Computed values

formula; space group; functional; V/N [Å³ per atom]
WFeB₃; Cmcm; r2SCAN; 8